MgYRh2Sn2 (P-3m1) by r²SCAN+SOC -> unit cell volume (Z = 1) 120.3 Å³, volume per atom 20.05 Å³
scandium niobate (P-4m2) by PBEsol -> unit cell volume 62.43 Å³, number of formula units Z 1, volume per atom 10.40 Å³
TiW (P21/m) by MACE-MPA-0 (machine-learned potential) -> cell volume 64.74 Å³, number of atoms in the cell 4
ZrAuGe (P-6m2) by rev-vdW-DF2 -> volume of the conventional unit cell 110.2 Å³, number of atoms in the cell 6, volume per atom 18.37 Å³